Simulation summary

1. rutile vanadium(IV) oxide: r2SCAN+U per-atom electron population of the occupied V(3d) states 2.9, V 3d-band center vs. VBM (occupied states) -3.47 eV, per-atom electron population of the occupied O(2p) states 4.9, O 2p-band center vs. VBM (occupied states) -3.85 eV